AgTe₅ (P-1) by optB86b-vdW -> net moment 0.00 μB per formula unit
CaCu₂F₈Pb (I-4) by r²SCAN -> total spin moment per formula unit 0.00 μB